At the SevenNet-0+D3(BJ) (machine-learned potential) level, SrLi2O2 (I41/amd) shows a volume of the conventional unit cell (Z = 4) of 270.1 Å³.

At the WC level, SrCa2Au3 (P4/mmm) shows a unit cell volume of 143.6 Å³, a number of formula units Z of 1 and a volume per atom of 23.93 Å³.

According to r2SCAN+D3(BJ), Ir$_4$In$_4$AlB (C2/m) has a cell volume (20 atoms) of 331.6 Å³.

According to r2SCAN+rVV10, BaBi$_2$O$_4$ (C2/m) has a cell volume (28 atoms) of 527.2 Å³.

According to PBE, Cr$_3$RhN (Pm$\bar{3}$m) has a unit-cell volume (5 atoms) of 56.60 Å³.

According to PBE, Li$_{11}$Mn$_2$O$_7$ (P1) has a volume of the conventional unit cell (Z = 1) of 197.0 Å³.

At the PBE level, LiMnAsO4 (Pnma) (remark: not the ground state) shows a conventional cell volume (Z = 4) of 335.2 Å³ and a volume per atom of 11.97 Å³.

At the PBE level, cubic SrTiO$_3$ shows a cell volume of 61.27 Å³, a number of atoms in the cell of 5 and a volume per atom of 12.25 Å³.

At the SevenNet-l3i5 (machine-learned potential) level, TaMo$_4$ (Fmmm) shows a unit cell volume (Z = 4) of 326.0 Å³ and a volume per atom of 16.30 Å³.

At the r2SCAN+U level, MnFeF$_6$ (C2/c) shows a cell volume V (Z = 8) of 803.8 Å³ and a volume per atom of 12.56 Å³.

According to r2SCAN+rVV10, TlAgTe (Pnma) has a unit cell volume (Z = 4) of 332.3 Å³.

At the r2SCAN+U level, FeO (Amm2) shows a unit cell volume of 352.4 Å³ and a number of formula units Z of 10.

At the PBEsol level, Hf$_2$ZrTi$_2$O$_{10}$ (R3m) shows a cell volume V (hexagonal axes, 45 atoms) of 452.2 Å³ and a volume per atom of 10.05 Å³.

At the r2SCAN level, ScPt2In2 (P63/mmc) shows a unit cell volume (10 atoms) of 214.0 Å³.

At the r2SCAN level, TiV$_3$ (P4/nmm) shows a volume of the conventional unit cell of 114.0 Å³ and a number of atoms in the cell of 8.

According to r2SCAN+D3(BJ)-ATM+SOC, C$_2$H$_6$Mg (P2$_1$/c) has a unit cell volume of 150.9 Å³ and a number of formula units Z of 2.